DFT results

We ran DFT (r2SCAN) on rhombohedral RbRhF6 (R-3) and found that its Curie–Weiss temperature is -9.2 K.

We ran DFT (r2SCAN) on ZrTi4In (Cmmm) (remark: With all its spins parallel, the crystal lies 7.5 meV per spin above this order in r2SCAN, which is far less than in the model. So its spins don't follow the model, and none of these values can be relied on) and found that its Curie–Weiss temperature is -269 K.

When Ac2BiIrO8 (P-1) is calculated with DFT (r2SCAN), the Curie–Weiss temperature is -29 K.

We ran r2SCAN+U on monoclinic BaCaCoO4 (P21/m) and found that its Curie–Weiss temperature is -32 K.